scheelite-type calcium selenate, substitutional Mg on the Ca site; r2SCAN with HSE06 band edges (remark: further charges may be stable); E(+1/0) - E_VBM: 1.02 eV; donor ionization energy (+1/0): 4.75 eV
Sn4Ni4Ca3 (space group I-43m, cubic); r2SCAN; real relative permittivity (n² − k²) at 633 nm: -1.0; ε″(633 nm): 15